{"compound": "CsErCdTe3", "space_group": "Cmcm", "system": "small electron polaron", "method": "r²SCAN+rVV10", "remark": "no self-trapped carrier was found", "trapping energy [eV]": 0.00}
{"compound": "BaZrSi2O7", "space_group": "C2", "method": "r2SCAN", "mean distance from the Ba site to its 4 nearest neighbours [Å]": 2.543}
{"compound": "Cu5AuZn4", "space_group": "P4/mmm", "method": "r2SCAN", "plasma frequency [eV]": 8.38, "rms Fermi velocity [×10⁵ m/s]": 11.8, "resistivity times mean free path [×10⁻¹⁶ Ω m²]": 8.46, "lowest plasma frequency [eV]": 7.85, "highest plasma frequency [eV]": 8.64, "resistivity times mean free path along best axis [×10⁻¹⁶ Ω m²]": 7.79}
{"compound": "CuCd2InSe4", "space_group": "Cm", "method": "r²SCAN+rVV10", "nearest neighbours (Cu–Se) [Å]": 2.42, "nearest neighbours (Cd–Se) [Å]": 2.58, "nearest neighbours (In–Se) [Å]": 2.59}
{"compound": "HfTiGe2O8", "space_group": "Pmmm", "system": "S substituting for O (next to 2 Ge and 1 Ti), 1 in 32", "method": "HSE06", "calculated widest gap near the Fermi level [eV]": 2.734, "calculated gap between filled and empty levels [eV]": 2.734}
{"compound": "half-Heusler GdPtSb", "method": "r2SCAN", "shear modulus [GPa]": 48.6, "Young's modulus [GPa]": 126, "Poisson ratio": 0.30, "density [g/cm³]": 10.8, "hydrostatic bulk modulus [GPa]": 105, "universal anisotropy index": 0.02}
{"compound": "thulium oxide selenide", "space_group": "P-3m1", "method": "r²SCAN shifted to the HSE06 gap", "remark": "4f levels left out", "onset of direct absorption at 1 per μm [eV]": 4.16, "calculated onset above band gap [eV]": 1.07, "onset of direct absorption at 10 per μm [eV]": 4.97, "direct absorption at 589 nm [per μm]": 0.00, "efficiency of an ideal solar cell 0.5 μm thick by direct absorption [%]": 0.2}
{"compound": "La6AuAs5", "space_group": "C2/m", "method": "r²SCAN+rVV10", "wavelength (dip in reflectance) [nm]": 470, "reflectance (dip in reflectance) [%]": 31}
{"compound": "Pd7Ge2Sb", "space_group": "I4/mmm", "method": "r2SCAN", "field gradient Vzz (Ge) [×10²¹ V/m²]": -1.39, "field gradient's asymmetry (Ge)": 0.00, "quadrupole coupling size (Ge) [MHz]": 6.58, "highest NQR line (Ge) [MHz]": 1.10, "field gradient Vzz (Sb) [×10²¹ V/m²]": 0.62, "field gradient's asymmetry (Sb)": 0.00}
{"compound": "Sr2CaP2", "space_group": "Ibam", "method": "r²SCAN+rVV10", "volume [Å³ per atom]": 29.8}
{"compound": "antiperovskite Mn3PdN", "space_group": "Pm-3m", "method": "r2SCAN", "mean phonon frequency (Mn) [cm-1]": 203, "mean phonon frequency (Pd) [cm-1]": 116, "mean phonon frequency (N) [cm-1]": 494}
{"compound": "amorphous Si2N2O", "system": "Pd on Si's site, mean over sites", "method": "HSE06", "remark": "this method missed its lab check in oxides; a learned potential made the glass; only 3 of 6 sites gave a value", "vertical level above valence band (charge -1 to 0) [eV]": 0.24, "vertical level below conduction band (charge -1 to 0) [eV]": 4.64}